Computed values

DFT (r2SCAN) run on FeCo2 (space group I4/mmm) finished: unit cell volume = 67.50 Å³, number of formula units Z = 2, volume per atom = 11.25 Å³
r²SCAN+D3(BJ) run on LiScTe2 (space group Pnnm) finished: unit cell volume (Z = 2) = 200.6 Å³
DFT (LDA) run on MgZn5SSe5 (space group Pm) finished: unit cell volume (12 atoms) = 266.9 Å³
DFT (PBEsol) run on Zr2N2Te (space group P-3m1) finished: unit cell volume (5 atoms) = 81.31 Å³, volume per atom = 16.26 Å³
DFT (r2SCAN) run on LiRhSi2O6 (space group C2/c) finished: unit cell volume (Z = 4) = 417.2 Å³, volume per atom = 10.43 Å³
GAM run on tantalum diarsenide (space group P-1) finished: unit cell volume (Z = 2) = 107.1 Å³
DFT (r2SCAN) run on Mo2Cu (space group I4/mmm) finished: unit cell volume = 87.15 Å³, number of formula units Z = 2
MACE-MPA-0 (machine-learned potential) run on Mg2LaZn2Sn2 (space group R-3m) finished: unit cell volume (hexagonal axes) = 483.7 Å³, number of formula units Z = 3